Computed values

wurtzite InSb was studied in r2SCAN+rVV10, where its unit cell volume (4 atoms) equals 138.6 Å³.
Within MACE-MPA-0 (machine-learned potential), AlYIn₂N₄ (I4̄) is found to have a unit cell volume of 241.4 Å³ and a number of atoms in the cell of 16.
KInCl2 (R-3m) was studied in PBEsol+D3(BJ) (remark: doubtful: it relaxed to a cell whose proportions differ from the given one's by over 8%), where its unit cell volume (hexagonal axes) equals 414.7 Å³, its number of formula units Z equals 3 and its volume per atom equals 34.56 Å³.
Within r2SCAN, spinel Ga₂ZnO₄ is found to have a unit cell volume of 581.8 Å³ and a number of atoms in the cell of 56.
Mg3Co2Zn (Fd-3m) was studied in r2SCAN+rVV10, where its unit cell volume equals 1565 Å³ and its number of atoms in the cell equals 96.
B2 CdTm was studied in r2SCAN, where its unit cell volume (Z = 1) equals 49.34 Å³ and its volume per atom equals 24.67 Å³.
Within optB88-vdW, HfZnAl2 (P4/mmm) is found to have a unit cell volume (Z = 1) of 67.18 Å³.
Within r2SCAN, PtCu (P-6m2) is found to have a unit cell volume (2 atoms) of 27.32 Å³ and a volume per atom of 13.66 Å³.
Within r2SCAN+rVV10, K2TlAsTe3 (P213) is found to have a unit cell volume (Z = 4) of 1008 Å³.
AlGaInP₃ (Imm2) was studied in GFN1-xTB (tight binding), where its unit cell volume equals 277.6 Å³, its number of atoms in the cell equals 12 and its volume per atom equals 23.13 Å³.
Within PBEsol, InAlIr₆V₄ (I4/mmm) is found to have a unit cell volume of 336.0 Å³, a number of atoms in the cell of 24 and a volume per atom of 14.00 Å³.
CrNiSi (Cmcm) was studied in r2SCAN, where its unit cell volume equals 286.3 Å³ and its number of atoms in the cell equals 24.